First-principles data

DFT (LDA) predicts that AlBN2 (P-4m2) ((001) in-plane biaxial strain of +4.5%) has an elastic strain energy of 46.70 meV per atom and an avg. in-plane stress (+ = tension) of 19.57 GPa.
DFT-PBEsol predicts that elpasolite Cs2AgInCl6 (in the Cs2AgBiCl6 lattice) has a calculated bandgap of 0.92 eV.